First-principles data

amorphous In11Sn7Se82; r²SCAN with HSE06's shift (remark: a learned potential made the glass); refractive index at 1550 nm: 2.987